compound, symmetry, theory, result
AsSeU, P4/nmm, AM05, volume of the unit cell 124.2 Å³; number of atoms in the cell 6
Au11PtSr, C2/m, DFT-r2SCAN, unit cell volume 499.5 Å³; number of atoms in the cell 26
Cu2S2Tl, I4/mmm, DFT-r2SCAN, conventional cell volume 192.5 Å³; number of atoms in the cell 10
GeSb3Zn4, Pm-3m, DFT-HSE06, cell volume V 171.5 Å³; number of atoms in the cell 8; volume per atom 21.44 Å³
IrLi5O6, C2/m, DFT-r2SCAN, volume of the conventional unit cell (24 atoms) 204.5 Å³
O6Pb5Sn, Pm, rVV10, unit cell volume 245.2 Å³; number of formula units Z 1; volume per atom 20.43 Å³
Al4FeZr, P4/nmm, DFT-r2SCAN, cell volume V 189.5 Å³; number of formula units Z 2
Cd3MgS4, P-43m, MACE-MPA-0 (machine-learned potential), cell volume 203.9 Å³; number of formula units Z 1